First-principles data

formula, space group, case, expt., method, result
Sr₂MgO₂F₂, No. 139, -, -, r2SCAN, electronic permittivity by r2SCAN 2.99
TaSnS₄, No. 10, "sheet, 1L nanosheet", -, PBE+D3(BJ), cleavage energy 0.40 J/m2
B₂AlP₂Sb, No. 119, -, -, HSE06@PBE, calculated smallest direct gap 0.866 eV
TiOF₂ (titanium oxyfluoride), No. 99, -, -, the Bethe-Salpeter equation (on r²SCAN's bands), binding energy of the lowest singlet exciton by the Bethe-Salpeter equation 2.536 eV; height of the first bright exciton above the lowest singlet 1139 meV; total oscillator strength of the first bright exciton 0.18 per nm³; height of the lowest singlet exciton above the lowest triplet 326.6 meV
HfAlB₄, No. 47, -, -, PET-OMAD-S (machine-learned potential), bulk modulus 217 GPa
zincblende cadmium telluride, No. 216, uniaxial strain ∥ [001]: +3%, "unstrained CdTe (cubic, F-43m): electron mass = 0.096 m_e", r2SCAN, electron effective mass 0.09 m_e
Th₂Sn₂N₂S₃, No. 166, -, -, HSE06, calculated least direct gap 1.24 eV; density 7.05 g/cm³; energy above competing phases 67 meV/atom
Cs2LiPS4, Imm2, temperature: 300, -, r2SCAN, lattice thermal conductivity in its best direction at 300 K by the Boltzmann equation in r2SCAN 0.85 W/(m K); mean lattice thermal conductivity with one isotope of each element at 300 K by the Boltzmann equation in r2SCAN 0.66 W/(m K); share of the heat-carrying phonons' scattering that is by four-phonon collisions at 300 K by the Boltzmann equation in r2SCAN 17 %; free path beyond which half of the heat is carried at 300 K by the Boltzmann equation in r2SCAN 6.2 nm